First-principles data

With B3LYP, we obtain for perovskite NaMnF3 a unit cell volume (Z = 4) of 260.0 Å³ and a volume per atom of 13.00 Å³.